Simulation summary

When BiNaF6 (space group R-3, No. 148) is calculated with r2SCAN, the ρ is 4.60 g/cm^3, the energy relative to competing phases is -79 meV/atom and the crystal binding energy relative to isolated atoms is 3.42 eV atom⁻¹.
We ran PBE on Mn4V3TiAs4 (space group P-43m, No. 215) and found that its magnetization M is 0.39 Bohr magnetons per atom.
Measurements on GaCuTe2 (I-42d) find a band gap of 1.23 eV (chalcopyrite). We ran HSE06 on chalcopyrite GaCuTe2 and found that its calculated bandgap is 1.39 eV.
We ran PBEsol on SnGe2SeTe2 (space group P3m1) (+0.75% biaxial strain in the (0001) plane) and found that its out-of-plane strain normal to (0001) is -0.775 %.